{"compound": "monolayer PtTeS stacked on monolayer MoSeS", "method": "r2SCAN+rVV10 with HSE06 band edges", "conduction band offset of the top layer with respect to the bottom layer [eV]": -0.838}